We ran r²SCAN on Sn2P2S6 (tin hypothiodiphosphate) in Pc and found that its hole Fröhlich mass is 1.1 m0 and its electron effective mass in the Fröhlich model is 0.82 m0.